{"formula": "tetragonal Fe4Co3Pt intermetallic", "sg": "#123", "xc": "GGA-PBE", "volume of the conventional unit cell (Z = 1) [Å³]": 97.55, "volume per atom [Å³]": 12.19}
{"formula": "orthorhombic Na4SeSO8", "sg": "#22", "xc": "GGA-PBE", "volume of the conventional unit cell (56 atoms) [Å³]": 784.2, "volume per atom [Å³]": 14.00}
{"formula": "tetragonal HfTa3Mo4 intermetallic", "sg": "#123", "xc": "GGA-PBEsol", "volume of the conventional unit cell [Å³]": 133.0, "number of atoms in the cell": 8}
{"formula": "rhombohedral In5PBi2Sb2", "sg": "#160", "xc": "DFT-LDA", "volume of the conventional unit cell (hexagonal axes) [Å³]": 989.2, "number of atoms in the cell": 30}
{"formula": "tetragonal Mo5Si3", "xc": "r²SCAN", "volume of the conventional unit cell (32 atoms) [Å³]": 455.0}
{"formula": "AlB2-type WB2", "xc": "r²SCAN", "volume of the conventional unit cell (3 atoms) [Å³]": 26.31, "volume per atom [Å³]": 8.769}
{"formula": "CaPbSe2", "sg": "P4/mmm", "xc": "GGA-PBE", "volume of the conventional unit cell (4 atoms) [Å³]": 113.8, "volume per atom [Å³]": 28.44}
{"formula": "hexagonal close-packed Mo", "xc": "r²SCAN", "volume of the conventional unit cell [Å³]": 32.00, "number of atoms in the cell": 2, "volume per atom [Å³]": 16.00}
{"formula": "orthorhombic Sb4Te3S3", "sg": "#26", "xc": "r2SCAN+rVV10", "volume of the conventional unit cell [Å³]": 574.6, "number of formula units Z": 2, "volume per atom [Å³]": 28.73}
{"formula": "tetragonal Fe3Co2Si2 (iron cobalt silicide)", "sg": "#115", "xc": "r²SCAN", "volume of the conventional unit cell [Å³]": 81.62, "number of formula units Z": 1, "volume per atom [Å³]": 11.66}
{"formula": "Cu2In2SeSTe2", "sg": "C2", "xc": "vdW-DF3-opt1", "volume of the conventional unit cell [Å³]": 418.2, "number of formula units Z": 2, "volume per atom [Å³]": 26.13}
{"formula": "cubic CaF2", "xc": "GGA-PBE", "volume of the conventional unit cell (Z = 4) [Å³]": 166.8}